MACE-MPA-0 (machine-learned potential) predicts that Co4SiGe (space group P-6m2) has a cell volume V of 67.51 Å³ and a number of formula units Z of 1.
GGA-PBEsol predicts that Co<sub>2</sub>InAg<sub>3</sub>Ru<sub>4</sub> intermetallic (space group Amm2) has a cell volume V of 285.4 Å³, a number of formula units Z of 2 and a volume per atom of 14.27 Å³.